Q: What does r2SCAN+rVV10 with HSE06 band edges give for the HfO2 (110) (polar orthorhombic hafnia structure)/In (101) interface?
A: The n-type Schottky barrier height is 2.33 eV.